Simulation summary

| compound | space group | theory | remark | result |
|---|---|---|---|---|
| Ti<sub>7</sub>PtAg<sub>4</sub> | C2/m | EAM (force field) | doubtful: it relaxed to a cell whose proportions differ from the given one's by over 8% | cell volume (24 atoms) 419.8 Å³; volume per atom 17.49 Å³ |
| CdS | P63mc | DFT (PBE) | - | conventional cell volume 313.8 Å³; number of atoms in the cell 12 |
| Ba<sub>4</sub>Ag<sub>2</sub>As<sub>2</sub>SeS | P-3m1 | r2SCAN+rVV10 | - | cell volume (10 atoms) 301.0 Å³ |
| Na<sub>2</sub>ZnSnSe<sub>4</sub> | I-42m | DFT (r2SCAN) | - | cell volume 389.1 Å³; number of atoms in the cell 16 |
| Na<sub>2</sub>Li<sub>2</sub>Sr<sub>2</sub>CaSi<sub>2</sub>N<sub>6</sub> | Cm | DFT (r2SCAN) | - | cell volume V 407.7 Å³; number of formula units Z 2 |
| Sn2SbTe2 | I4/mmm | DFT (r2SCAN) | - | unit-cell volume 632.0 Å³; number of formula units Z 4 |
| Sr<sub>2</sub>Cd<sub>4</sub>AlInSi<sub>2</sub> | C2 | PET-MAD-S 1.6 (machine-learned potential) | - | unit cell volume (20 atoms) 477.1 Å³ |
| MnVAs2Br2 | Pm | SevenNet-0 (machine-learned potential) | doubtful: it relaxed to a cell whose proportions differ from the given one's by over 8% | unit cell volume 122.9 Å³; number of atoms in the cell 6; volume per atom 20.49 Å³ |
| Y<sub>2</sub>V<sub>17</sub>B<sub>3</sub> | R-3m | DFT (PBE) | - | volume of the unit cell (hexagonal axes) 964.3 Å³; number of formula units Z 3 |
| YSbS<sub>3</sub> | P2<sub>1</sub>/m | r2SCAN+rVV10 | - | conventional cell volume (10 atoms) 229.6 Å³; volume per atom 22.96 Å³ |
| InB<sub>7</sub>P<sub>6</sub>As<sub>2</sub> | P3m1 | rev-vdW-DF2 | - | cell volume 221.1 Å³; number of formula units Z 1 |
| Tl3VSeS3 | R3m | DFT (r2SCAN) | - | cell volume V (hexagonal axes, 24 atoms) 672.7 Å³; volume per atom 28.03 Å³ |
| LiZr<sub>2</sub>N<sub>3</sub> | C2/m | DFT (r2SCAN) | - | unit-cell volume 282.0 Å³; number of atoms in the cell 24 |
| TiZr<sub>2</sub>Zn<sub>3</sub> | P4/mmm | hybrid DFT (HSE06) | - | volume of the conventional unit cell (6 atoms) 104.6 Å³ |
| diamond cubic tin | - | DFT (PBE) | - | unit cell volume (8 atoms) 295.4 Å³; volume per atom 36.93 Å³ |
| Pt<sub>2</sub>SeTe<sub>3</sub> | Pm | DFT (r2SCAN) | - | volume of the conventional unit cell 151.0 Å³; number of atoms in the cell 6 |
| Cs<sub>2</sub>LiIrF<sub>6</sub> | Fm-3m | DFT (r2SCAN) | - | volume of the unit cell (40 atoms) 630.0 Å³ |
| PbZn<sub>4</sub>SSe<sub>4</sub> | I-4m2 | hybrid DFT (HSE06) | - | cell volume V (Z = 2) 502.9 Å³ |
| Ga3AlAs3N | Pmm2 | PET-OMat-S (machine-learned potential) | - | volume of the unit cell (8 atoms) 158.2 Å³; volume per atom 19.77 Å³ |
| Pb<sub>2</sub>HfO<sub>4</sub> | I4/mmm | DFT-LDA | - | cell volume V 208.5 Å³; number of formula units Z 2 |
| Ba2PbO3 | P21/c | hybrid DFT (HSE06) | - | volume of the conventional unit cell (24 atoms) 505.2 Å³; volume per atom 21.05 Å³ |
| KBa<sub>3</sub>Sn<sub>3</sub>Cl<sub>13</sub> | P3 | HSEsol | - | unit cell volume (Z = 1) 641.0 Å³ |
| Ti<sub>2</sub>Mn<sub>2</sub>Ni<sub>2</sub>GaAl | P-4m2 | DFT (r2SCAN) | - | volume of the conventional unit cell (8 atoms) 99.25 Å³ |
| Cs<sub>3</sub>K<sub>3</sub>Pd<sub>2</sub>PtC<sub>6</sub> | Cm | DFT (r2SCAN) | - | volume of the unit cell (30 atoms) 799.8 Å³ |